First-principles data

r²SCAN predicts that Sr2FeO2Cl2 in I4/mmm (remark: without LO-TO splitting) has a highest phonon wavenumber at q = 0 (without LO–TO splitting) of 516 cm-1. HSE06+SOC gives Al0.9375Ga0.0625N/In0.1875Al0.625Ga0.1875N on GaN(0001) a CBO (second layer relative to the first layer) of -1.08 eV, a calculated band gap of the first layer of 4.93 eV and a calculated band gap of the second layer of 3.66 eV. r²SCAN gives Pd9MnY2 in #123 a formation enthalpy of -0.69 eV per atom. r2SCAN+U and HSE06 predicts that LiMnF4·H2O in Pnma has an ε(0) of 6.4.